Calculated properties

At the r²SCAN level, YRu2SiC (Cmcm) shows a formation energy of -0.70 eV per atom.

At the HSE level, KI2 (C2/m) shows a formation energy of -1.16 eV per atom.

According to r²SCAN, Ta2Nb5Mo4 (C2/m) has a formation energy of -0.13 eV per atom.

At the r²SCAN level, ZnGa6Sn2 (C2/m) shows a formation energy of 0.14 eV per atom.

At the r2SCAN+rVV10 level, C6H12N2O7P2 (P-1) shows a formation energy of -0.87 eV per atom.

At the r2SCAN+rVV10 level, Li3Sc2PuTe6 (C2/m) shows a formation energy of -1.35 eV per atom.

According to HSE, Gd3YO6 (Ia-3) has a formation energy of -3.60 eV per atom.

According to GGA-PBEsol, Mg7ZnO8 (Cmmm) has a formation energy of -2.65 eV per atom.

According to r²SCAN, Ca2ScPt4Al3 (P-4m2) has a formation energy of -1.09 eV per atom.

According to r2SCAN+U, MgFeSn2O6 (P1) has a formation energy of -2.06 eV per atom.

According to r2SCAN+rVV10, La6Mg2ON (Fm-3m) has a formation energy of -1.04 eV per atom.

At the HSE level, Nb2Si3C5 (P3m1) shows a formation energy of 0.04 eV per atom.

According to r2SCAN+U, MgTiSn(PO4)3 (R3c) has a formation energy of -2.63 eV per atom.

At the GGA-PBEsol level, Mg3AgGa2Al3 (P-62m) shows a formation energy of -0.14 eV per atom.

At the GGA-PBEsol level, TiCuPtAl (F-43m) shows a formation energy of -0.72 eV per atom.

At the r²SCAN level, ZrIrGe (Pnma) shows a formation energy of -0.97 eV per atom.